First-principles data

At the WC level, LiRhSe2 [P-3m1] shows a unit cell volume of 70.65 Å³ and a number of atoms in the cell of 4. At the MACE-MPA-0 (machine-learned potential) level, AlB₂P₃ [#119] shows a unit cell volume of 169.6 Å³ and a number of atoms in the cell of 12. At the r²SCAN level, L12 Pd₃Sc shows a unit cell volume of 63.08 Å³, a number of formula units Z of 1 and a volume per atom of 15.77 Å³. According to GGA-PBEsol, Au₂GaZr [#139] has a unit cell volume (Z = 2) of 142.1 Å³ and a volume per atom of 17.76 Å³.